Simulation summary

PbMoB2O6 [R-3]
functional: r2SCAN+U
magnetisation: 0.19 T

Zn4Ni15Mn [P4/mmm]
functional: r²SCAN
magnetisation: 0.56 T
spin polarisation at Fermi level: -50 %

C10H18Cu2N4O10 [P-1]
functional: r2SCAN+rVV10
magnetisation: 0.060 T

K2Cu3CdF12 [R-3m]
functional: r²SCAN
magnetisation: 0.065 T
spin polarisation at Fermi level: 51 %

MgPaBr6 [C2/m]
functional: r2SCAN+rVV10
magnetisation: 0.046 T

ZnNa2K3F9 [P-3m1]
functional: r²SCAN
magnetisation: 0.11 T
spin polarisation at Fermi level: -100 %

PuBaTlCl6 [Cc]
functional: r2SCAN+U
magnetisation: 0.22 T

ordered Sc7Zr0.5Ti0.5 [Amm2]
functional: r²SCAN
magnetisation: 0.22 T
spin polarisation at Fermi level: -2 %

Cu2MgGaS4 [I-42m]
functional: r²SCAN
magnetisation: 0.047 T
spin polarisation at Fermi level: -42 %

TlMgNpCl6 [P-31c]
functional: r2SCAN+U
magnetisation: 0.16 T

Fe9Ca4O17 [C2]
functional: r²SCAN
magnetisation: 0.47 T
spin polarisation at Fermi level: -100 %

MnAg4Y3S8 [C2/m]
functional: r²SCAN
magnetisation: 0.14 T